At the DFT-r2SCAN level, Co2NiPdAl4 in R-3m shows a (V_xx − V_yy)/V_zz at the Pd site of 0.00, a magnitude of e²qQ/h at the Pd site of 5.37 MHz and a frequency of the uppermost Pd NQR line of 1.61 MHz.

At the DFT-r2SCAN level, EuRu4Sb12 in Im-3 shows a (V_xx − V_yy)/V_zz at the Sb site of 0.45, a magnitude of e²qQ/h at the Sb site of 242 MHz and a frequency of the uppermost Sb NQR line of 70.1 MHz.

According to DFT-r2SCAN, YbPt2Si2 in I4/mmm, tetragonal has a (V_xx − V_yy)/V_zz at the Si site of 0.00.

According to DFT-r2SCAN, LiAgRhCl6 in P-31c, trigonal has a (V_xx − V_yy)/V_zz at the Cl site of 0.46, a magnitude of e²qQ/h at the Cl site of 40.0 MHz and a frequency of the uppermost Cl NQR line of 20.7 MHz.

At the DFT-r2SCAN level, MnPd4Au in Cmmm, orthorhombic shows a (V_xx − V_yy)/V_zz at the Mn site of 1, a magnitude of e²qQ/h at the Mn site of 3.34 MHz and a frequency of the uppermost Mn NQR line of 0.885 MHz.

At the r2SCAN+rVV10 level, Ba2S in P42/mnm shows a (V_xx − V_yy)/V_zz at the Ba site of 0.05 and a (V_xx − V_yy)/V_zz at the S site of 0.49.

According to r2SCAN+rVV10, LiMn2ZrSe6 in P-3m1, trigonal has a (V_xx − V_yy)/V_zz at the Zr site of 0.00, a magnitude of e²qQ/h at the Zr site of 13.0 MHz and a frequency of the uppermost Zr NQR line of 3.90 MHz.

At the DFT-r2SCAN level, Hf2ZrNiIr2Al3 in Amm2 shows a (V_xx − V_yy)/V_zz at the Hf site of 0.10, an electric field gradient (EFG) V_zz at zirconium nuclei of 6.80 ×10²¹ V/m² and a (V_xx − V_yy)/V_zz at the Zr site of 0.26.

According to DFT-r2SCAN, SrCa2Sn in Cmcm, orthorhombic has a (V_xx − V_yy)/V_zz at the Sn site of 0.92.

At the DFT-r2SCAN level, AgNi2S4 in Fd-3m, cubic shows a (V_xx − V_yy)/V_zz at the S site of 0.00, a magnitude of e²qQ/h at the S site of 0.613 MHz and a frequency of the uppermost S NQR line of 0.306 MHz.

According to DFT-r2SCAN, SrPtZnSi2 in I-4m2, tetragonal has a (V_xx − V_yy)/V_zz at the Sr site of 0.00, a magnitude of e²qQ/h at the Sr site of 1.46 MHz, a frequency of the uppermost Sr NQR line of 0.243 MHz, an electric field gradient (EFG) V_zz at zinc nuclei of -1.75 ×10²¹ V/m² and a (V_xx − V_yy)/V_zz at the Zn site of 0.00.

According to r2SCAN+U, YCo4Au3O12 in Im-3, cubic has a (V_xx − V_yy)/V_zz at the O site of 0.19, a magnitude of e²qQ/h at the O site of 8.20 MHz and a frequency of the uppermost O NQR line of 2.44 MHz.

At the r2SCAN+rVV10 level, BaCaAu4Bi2 in R-3m, rhombohedral shows a (V_xx − V_yy)/V_zz at the Bi site of 0.00, a magnitude of e²qQ/h at the Bi site of 184 MHz and a frequency of the uppermost Bi NQR line of 30.6 MHz.

According to DFT-r2SCAN, FeCo4Ir in P4/mmm, tetragonal has a (V_xx − V_yy)/V_zz at the Fe site of 0.00.

At the DFT-r2SCAN level, Hf2TiPt in P4/mmm, tetragonal shows a (V_xx − V_yy)/V_zz at the Hf site of 0.00, an electric field gradient (EFG) V_zz at titanium nuclei of 4.41 ×10²¹ V/m² and a (V_xx − V_yy)/V_zz at the Ti site of 0.00.

At the r2SCAN+rVV10 level, K2PtCl6-type Cs2TcCl6 shows a (V_xx − V_yy)/V_zz at the Cl site of 0.00, a magnitude of e²qQ/h at the Cl site of 28.8 MHz and a frequency of the uppermost Cl NQR line of 14.4 MHz.

At the DFT-r2SCAN level, NaLiRhCl6 in P-31c, trigonal shows a (V_xx − V_yy)/V_zz at the Rh site of 0.00, an electric field gradient (EFG) V_zz at chlorine nuclei of 19.9 ×10²¹ V/m², a (V_xx − V_yy)/V_zz at the Cl site of 0.15, a magnitude of e²qQ/h at the Cl site of 39.3 MHz and a frequency of the uppermost Cl NQR line of 19.7 MHz.

According to DFT-r2SCAN, Nb2IrPd2 in Immm has a (V_xx − V_yy)/V_zz at the Nb site of 0.97, a magnitude of e²qQ/h at the Nb site of 11.8 MHz, a frequency of the uppermost Nb NQR line of 1.81 MHz, an electric field gradient (EFG) V_zz at palladium nuclei of 4.60 ×10²¹ V/m² and a (V_xx − V_yy)/V_zz at the Pd site of 0.34.